A substitutional In impurity at the Cd site (InCd) (site 1 of 3) in Cd6S5Se (P-4m2, no. 115) (1 of 12 replaced) was studied in PBEsol, where its substitution energy equals 0.82 eV.
Within r2SCAN, melt-quenched amorphous Ni50W24Ir14B12 (remark: a learned potential made the glass; this method failed its lab check) is found to have a total thermal conductivity (100 K) of 2.11 W/(m K), a total thermal conductivity (150 K) of 3.01 W/(m K), a total thermal conductivity (200 K) of 3.88 W/(m K), a total thermal conductivity (250 K) of 4.73 W/(m K), a total thermal conductivity (400 K) of 7.29 W/(m K) and a total thermal conductivity (500 K) of 9.00 W/(m K).
Within r2SCAN, V2S3 (P-1, no. 2) is found to have an energy of formation of -1.22 eV/atom.
Ba3Pd2Bi3 (Cmcm, no. 63) was studied in r²SCAN+rVV10, where its states at the Fermi level equals 0.35 per eV per atom.
PbS (P6_3mc, no. 186) was studied in r²SCAN+rVV10, where its elastic constant (C11) equals 66.9 GPa, its elastic constant (C12) equals 34.1 GPa, its elastic constant (C13) equals 24.7 GPa, its elastic constant (C33) equals 49.4 GPa and its elastic constant (C44) equals 25.7 GPa.
C28H24N2O4S4 (P-1) was studied in r²SCAN+rVV10, where its mean electron mass equals 2.90 m_e.
K2MgBr6 (C2/m) was studied in r²SCAN+rVV10, where its nearest neighbours (Mg–Br) equals 2.53 Å and its nearest neighbours (K–Br) equals 3.16 Å.
Within r2SCAN, CuV2O5 (Pnma, no. 62) is found to have a largest atomic moment of 0.68 μB, a magnetisation of 0.00 T and a lead of parallel spins over the best other order of -3 meV per magnetic atom.